Q: What does r²SCAN give for orthorhombic MoZn3 in #65?
A: The real part of the dielectric constant at a wavelength of 633 nm is 6.4 and the optical dielectric constant (imaginary part, 633 nm) is 22.

Task: estimate the r²SCAN result for La6Zn23Ge in Fm-3m.
Answer: real part of the dielectric constant at a wavelength of 633 nm -5.3 and optical dielectric constant (imaginary part, 633 nm) 30